TiMoCN (P4/mmm), on the lattice of TiZrCN
functional: PET-OMAD-S (machine-learned potential)
frequency of the lowest Γ-point optical mode (negative values denote imaginary frequencies): -98.43 cm⁻¹

magnesium indium nitride (Mg6In2N) (P4/mmm)
functional: r²SCAN
real part ε1 of the complex permittivity for 633 nm light: -8.2
dielectric loss factor ε″ at 633 nm wavelength: 22

titanium tungsten oxide (TiWO2) (Pmn21)
functional: r²SCAN
signed distance to the hull of all other phases (positive above): 236 meV/atom
density of states at the Fermi energy: 0.37 per eV per atom

rubidium copper phosphide (RbCu4P2) (R-3m)
functional: r²SCAN
mean atomic volume: 17.2 Å^3/atom